Cd1 Si1 Te4 Zn1 (space group I-4, #82) by HSEsol → magnetic moment 0.00 μB per formula unit
S4 Sm3 Y1 (space group Pm-3m, #221) by r2SCAN (remark: 4f moments left out) → total magnetic moment per formula unit 0.00 μB
zinc-blende MgS by HSE06 → total magnetic moment 0.00 μB per formula unit
Ga2 O6 Sc1 Ti1 (space group R3, #146) by PBE (remark: another spin order may be lower) → total magnetic moment 0.99 μB per formula unit
Ni1 O6 Sc3 (space group R-3, #148) by HSE06 (remark: the magnetic order is undecided) → magnetic moment 0.00 μB/formula unit
Cl9 K3 Sb2 (space group Pnma, #62) by r2SCAN+rVV10 → magnetic moment per formula unit 0.00 μB
Bi2 O2 S1 (space group Pnnm, #58) by r2SCAN+rVV10 → magnetic moment 0.00 μB/formula unit
Rb6SbTe5O11F7 (space group P-1) by r2SCAN+rVV10 → magnetic moment per formula unit 0.00 μB